r2SCAN + SOC gives irarsite (IrAsS) (P2$_{1}$3) a undoped Seebeck coefficient with scattering by density of states (900 K) of -636 μV/K.
r2SCAN + SOC gives C40 CrSi2 (P6222) (remark: The undoped crystal's own electrons and holes change the coefficient by 10 μV/K or more up to 10¹⁹ per cm³ at 600 K and up to 10²⁰ at 900 K, and the second set's often at heavier doping and lower temperature too. Those values hang on the gap, and on giving electrons and holes the same relaxation time. HSE06 gives these bands a gap of 1.37 eV) a undoped Seebeck coefficient with scattering by density of states (300 K) of -200 μV/K, a undoped Seebeck coefficient with scattering by density of states (600 K) of -54 μV/K and a undoped Seebeck coefficient with scattering by density of states (900 K) of 23 μV/K.
r2SCAN + SOC gives BaGaAsO (P63mc) a undoped Seebeck coefficient with scattering by density of states (600 K) of -922 μV/K and a undoped Seebeck coefficient with scattering by density of states (900 K) of -705 μV/K.
HSE06 + SOC gives trigonal Zn$_{2}$SrSb$_{2}$ (P-3m1) a undoped Seebeck coefficient with scattering by density of states (300 K) of 79 μV/K, a undoped Seebeck coefficient with scattering by density of states (600 K) of -73 μV/K and a undoped Seebeck coefficient with scattering by density of states (900 K) of -87 μV/K.
r2SCAN + SOC predicts that tetragonal Pd$_{4}$Ti$_{2}$HfSb$_{4}$ (I-42m) (remark: The undoped crystal's own electrons and holes change the coefficient by 10 μV/K or more up to 10¹⁸ per cm³ at 600 K and up to 10¹⁹ at 900 K, and the second set's often at heavier doping and lower temperature too. Those values hang on the gap, and on giving electrons and holes the same relaxation time) has a undoped Seebeck coefficient with scattering by density of states (600 K) of 123 μV/K and a undoped Seebeck coefficient with scattering by density of states (900 K) of 63 μV/K.
HSE06 + SOC gives orthorhombic ZrAg$_{2}$BaS$_{4}$ (I222) a undoped Seebeck coefficient with scattering by density of states (900 K) of 825 μV/K.
r2SCAN + SOC gives orthorhombic Mo$_{3}$Sc$_{2}$Si$_{4}$ (Pnma) (remark: The undoped crystal's own electrons and holes change the coefficient by 10 μV/K or more up to 10²¹ per cm³ at 300 K, up to 10²¹ at 600 K and up to 10²¹ at 900 K, and the second set's often at heavier doping and lower temperature too. Those values, of which some even have their sign reversed, hang on the overlap, and on giving electrons and holes the same relaxation time. HSE06 gives these bands no gap) a undoped Seebeck coefficient with scattering by density of states (300 K) of -12 μV/K, a undoped Seebeck coefficient with scattering by density of states (600 K) of -36 μV/K and a undoped Seebeck coefficient with scattering by density of states (900 K) of -34 μV/K.
r2SCAN + SOC gives CsAu(NH3) (C2/c) (remark: The undoped crystal's own electrons and holes change the coefficient by 10 μV/K or more up to 10¹⁸ per cm³ at 900 K, and the second set's often at heavier doping and lower temperature too. Those values hang on the gap, and on giving electrons and holes the same relaxation time. r2SCAN usually makes a gap too narrow. HSE06 gives these bands a gap of 1.08 eV) a undoped Seebeck coefficient with scattering by density of states (600 K) of 63 μV/K and a undoped Seebeck coefficient with scattering by density of states (900 K) of 41 μV/K.
r2SCAN + SOC gives orthorhombic La$_{3}$BO$_{3}$N$_{2}$ (Pnma) a undoped Seebeck coefficient with scattering by density of states (900 K) of -852 μV/K.
HSE06 + SOC gives hexagonal ScTlS$_{2}$ (P6$_{3}$/mmc) a undoped Seebeck coefficient with scattering by density of states (900 K) of 710 μV/K.
r2SCAN + SOC predicts that monoclinic Nb$_{13}$CuO$_{33}$ (C2/m) (remark: The undoped crystal's own electrons and holes change the coefficient by 10 μV/K or more up to 10¹⁹ per cm³ at 900 K, and the second set's often at heavier doping and lower temperature too. Those values, of which some even have their sign reversed, hang on the gap, and on giving electrons and holes the same relaxation time. r2SCAN usually makes a gap too narrow. HSE06 gives these bands a gap of 1.95 eV; The holes are so heavy that they may hop rather than move in bands, which the calculation assumes) has a undoped Seebeck coefficient with scattering by density of states (600 K) of -805 μV/K and a undoped Seebeck coefficient with scattering by density of states (900 K) of -537 μV/K.
HSE06 predicts that NaCl-type holmium monobismuthide has a undoped Seebeck coefficient with scattering by density of states (300 K) of 0 μV/K, a undoped Seebeck coefficient with scattering by density of states (600 K) of -1 μV/K and a undoped Seebeck coefficient with scattering by density of states (900 K) of 0 μV/K.
r2SCAN + SOC gives triclinic selenium monosulfide (P1) a undoped Seebeck coefficient with scattering by density of states (900 K) of 243 μV/K.
HSE06 + SOC predicts that rhombohedral Cd$_{2}$HgO$_{3}$ (R-3m) has a undoped Seebeck coefficient with scattering by density of states (900 K) of -699 μV/K.
r2SCAN + SOC gives tetragonal Sn$_{2}$ZnBeAs$_{4}$ (I-42m) (remark: The undoped crystal's own electrons and holes change the coefficient by 10 μV/K or more up to 10¹⁸ per cm³ at 600 K and up to 10¹⁹ at 900 K, and the second set's often at heavier doping and lower temperature too. Those values, of which some even have their sign reversed, hang on the gap, and on giving electrons and holes the same relaxation time. r2SCAN usually makes a gap too narrow. HSE06 gives these bands a gap of 0.73 eV) a undoped Seebeck coefficient with scattering by density of states (300 K) of -158 μV/K, a undoped Seebeck coefficient with scattering by density of states (600 K) of -269 μV/K and a undoped Seebeck coefficient with scattering by density of states (900 K) of -230 μV/K.
HSE06 + SOC predicts that monoclinic diarsenic triselenide (P2$_{1}$/c) has a undoped Seebeck coefficient with scattering by density of states (900 K) of 273 μV/K.
r2SCAN + SOC gives orthorhombic ZrInCuSe$_{2}$S (Cmcm) (remark: The undoped crystal's own electrons and holes change the coefficient by 10 μV/K or more up to 10¹⁸ per cm³ at 600 K and up to 10¹⁹ at 900 K, and the second set's often at heavier doping and lower temperature too. Those values hang on the gap, and on giving electrons and holes the same relaxation time. r2SCAN usually makes a gap too narrow. HSE06 gives these bands a gap of 0.79 eV) a undoped Seebeck coefficient with scattering by density of states (300 K) of 592 μV/K, a undoped Seebeck coefficient with scattering by density of states (600 K) of 299 μV/K and a undoped Seebeck coefficient with scattering by density of states (900 K) of 174 μV/K.
r2SCAN + SOC predicts that tetragonal SnGa$_{2}$MgAs$_{4}$ (I-42m) (remark: The undoped crystal's own electrons and holes change the coefficient by 10 μV/K or more up to 10¹⁸ per cm³ at 900 K, and the second set's often at heavier doping and lower temperature too. Those values hang on the gap, and on giving electrons and holes the same relaxation time. r2SCAN usually makes a gap too narrow. HSE06 gives these bands a gap of 1.10 eV) has a undoped Seebeck coefficient with scattering by density of states (600 K) of -612 μV/K and a undoped Seebeck coefficient with scattering by density of states (900 K) of -397 μV/K.
r2SCAN + SOC predicts that triclinic AgY$_{3}$O$_{6}$ (P-1) (remark: The undoped crystal's own electrons and holes change the coefficient by 10 μV/K or more up to 10¹⁸ per cm³ at 900 K, and the second set's often at heavier doping and lower temperature too. Those values hang on the gap, and on giving electrons and holes the same relaxation time. r2SCAN usually makes a gap too narrow. HSE06 gives these bands a gap of 2.47 eV) has a undoped Seebeck coefficient with scattering by density of states (900 K) of -454 μV/K.
HSE06 + SOC gives tetragonal Ga$_{2}$MgSiAs$_{4}$ (I-42m) a undoped Seebeck coefficient with scattering by density of states (900 K) of -800 μV/K.
r2SCAN + SOC gives orthorhombic disilver selenide (Pnma) (remark: The undoped crystal's own electrons and holes change the coefficient by 10 μV/K or more up to 10¹⁹ per cm³ at 300 K, up to 10²⁰ at 600 K and up to 10²⁰ at 900 K, and the second set's often at heavier doping and lower temperature too. Those values hang on the gap, and on giving electrons and holes the same relaxation time. r2SCAN usually makes a gap too narrow. HSE06 gives these bands a gap of 0.28 eV) a undoped Seebeck coefficient with scattering by density of states (300 K) of -177 μV/K, a undoped Seebeck coefficient with scattering by density of states (600 K) of -139 μV/K and a undoped Seebeck coefficient with scattering by density of states (900 K) of -121 μV/K.
r2SCAN + SOC predicts that orthorhombic dibismuth tritelluride (Fmm2) (remark: The undoped crystal's own electrons and holes change the coefficient by 10 μV/K or more up to 10¹⁹ per cm³ at 300 K, up to 10²⁰ at 600 K and up to 10²⁰ at 900 K, and the second set's often at heavier doping and lower temperature too. Those values, of which some even have their sign reversed, hang on the gap, and on giving electrons and holes the same relaxation time. r2SCAN usually makes a gap too narrow. HSE06 gives these bands a gap of 0.17 eV) has a undoped Seebeck coefficient with scattering by density of states (300 K) of -263 μV/K, a undoped Seebeck coefficient with scattering by density of states (600 K) of -172 μV/K and a undoped Seebeck coefficient with scattering by density of states (900 K) of -136 μV/K.
HSE06 + SOC predicts that orthorhombic ZrInAgS$_{4}$ (Imma) has a undoped Seebeck coefficient with scattering by density of states (900 K) of -776 μV/K.
HSE06 + SOC gives CuPt-ordered GaInP$_{2}$ (R3m) a undoped Seebeck coefficient with scattering by density of states (900 K) of -804 μV/K.